DFT results

Task: estimate the r2SCAN result for Ba<sub>8</sub>Mg<sub>2</sub>Sr (C2/m, monoclinic).
Answer: cell volume 1231 Å³ and number of formula units Z 2

Task: estimate the MACE-MPA-0 (machine-learned potential) result for Ge<sub>6</sub>HfNi<sub>6</sub> (P6/mmm, hexagonal).
Answer: cell volume (Z = 1) 178.2 Å³

Q: What does LAK give for CsInS<sub>2</sub> (R-3m, rhombohedral)?
A: The cell volume (hexagonal axes, Z = 3) is 334.5 Å³.

Q: What does PBEsol give for ordered Ti<sub>0.5</sub>Zr<sub>1.5</sub>Pd (P4mm, tetragonal)?
A: The cell volume (6 atoms) is 110.8 Å³.

Task: estimate the r2SCAN result for Ir<sub>2</sub>Na<sub>3</sub>O<sub>6</sub> (R-3, rhombohedral).
Answer: cell volume (hexagonal axes) 865.3 Å³ and number of formula units Z 6

Q: What does EAM (force field) give for Ag<sub>4</sub>AlCu<sub>3</sub> (I4/mmm, tetragonal)?
A: The cell volume is 245.9 Å³ and the number of atoms in the cell is 16.

Task: estimate the PBE+D3(BJ) result for B2 AgMg (Pm-3m, cubic).
Answer: cell volume 35.55 Å³ and number of atoms in the cell 2

Task: estimate the MACE-MPA-0 (machine-learned potential) result for lithium nickel oxide (LiNiO<sub>2</sub>) (C2/m, monoclinic).
Answer: cell volume (Z = 2) 70.03 Å³

Q: What does r2SCAN+rVV10 give for GeNiPtSi (P2<sub>1</sub>/m, monoclinic)?
A: The cell volume is 113.0 Å³, the number of formula units Z is 2 and the volume per atom is 14.12 Å³.

Q: What does PBEsol give for AuPdSn<sub>8</sub> (C222, orthorhombic)?
A: The cell volume is 481.9 Å³ and the number of formula units Z is 2.

Task: estimate the B3PW91 result for lead metasilicate (PbSiO<sub>3</sub>) (Pm-3m, cubic).
Answer: cell volume 51.17 Å³, number of atoms in the cell 5 and volume per atom 10.23 Å³

Task: estimate the r2SCAN result for rutile TiO2 (P42/mnm).
Answer: cell volume 62.41 Å³, number of formula units Z 2 and volume per atom 10.40 Å³

Q: What does r2SCAN give for Al<sub>5</sub>Co<sub>6</sub>Fe (P-3m1, trigonal)?
A: The cell volume (Z = 1) is 136.6 Å³.

Q: What does HSEsol give for Sc5Ag4Cd (P4/mmm)?
A: The cell volume (10 atoms) is 199.2 Å³ and the volume per atom is 19.92 Å³.

Task: estimate the r2SCAN+rVV10 result for K2SnTeO6 (P-31c).
Answer: cell volume (Z = 2) 308.2 Å³

Task: estimate the r2SCAN result for FeAuSb4 (P2/m).
Answer: cell volume (6 atoms) 137.6 Å³

Q: What does r2SCAN give for CoH<sub>6</sub>Sc (Fm-3m, cubic)?
A: The cell volume (Z = 4) is 315.5 Å³.

Task: estimate the r2SCAN+rVV10 result for skutterudite EuRu<sub>4</sub>Sb<sub>12</sub>.
Answer: cell volume 808.5 Å³, number of atoms in the cell 34 and volume per atom 23.78 Å³

Task: estimate the rev-vdW-DF2 result for ZrNAt (Pmmn).
Answer: cell volume (6 atoms) 152.1 Å³

Q: What does r2SCAN give for AsCaMgSbSr (Cmc2<sub>1</sub>, orthorhombic)?
A: The cell volume (20 atoms) is 593.6 Å³.

Task: estimate the PET-OMAD-S (machine-learned potential) result for CPbY<sub>3</sub> (Pm-3m, cubic).
Answer: cell volume 114.6 Å³ and number of formula units Z 1

Q: What does optB86b-vdW give for orpiment (arsenic trisulfide)?
A: The cell volume is 457.2 Å³ and the number of formula units Z is 4.

Q: What does r2SCAN give for BaEu2Ti2O7 (I4/mmm)?
A: The cell volume (24 atoms) is 314.6 Å³.

Q: What does PBEsol give for Li<sub>2</sub>MgS<sub>6</sub>Y<sub>3</sub> (C2/m, monoclinic)?
A: The cell volume is 460.9 Å³, the number of atoms in the cell is 24 and the volume per atom is 19.20 Å³.

Q: What does r2SCAN give for Li8Sr3Ca3Si4N12 (P1)?
A: The cell volume (30 atoms) is 368.1 Å³.

Q: What does PBE+U give for K<sub>2</sub>LiSb (Cmcm, orthorhombic)?
A: The cell volume is 580.6 Å³, the number of atoms in the cell is 16 and the volume per atom is 36.29 Å³.

Task: estimate the r2SCAN+rVV10 result for neodymium(III) telluride (Nd<sub>2</sub>Te<sub>3</sub>) (Pnma, orthorhombic).
Answer: cell volume (20 atoms) 649.8 Å³

Task: estimate the r2SCAN+rVV10 result for Hg<sub>4</sub>Te<sub>5</sub>Zn (R3m, rhombohedral).
Answer: cell volume (hexagonal axes) 1001 Å³, number of formula units Z 3 and volume per atom 33.38 Å³

Task: estimate the vdW-DF3-opt1 result for InGa2 (I4/mmm).
Answer: cell volume (6 atoms) 125.9 Å³

Task: estimate the PBEsol result for GaP (P42/mnm).
Answer: cell volume 169.6 Å³ and number of atoms in the cell 8

Q: What does r2SCAN give for CsTaF6 (P42/mcm)?
A: The cell volume (Z = 2) is 333.6 Å³.

Q: What does r2SCAN give for CHf<sub>3</sub>Pt<sub>3</sub>Sc<sub>2</sub> (P6<sub>3</sub>/mcm, hexagonal)?
A: The cell volume (18 atoms) is 308.5 Å³.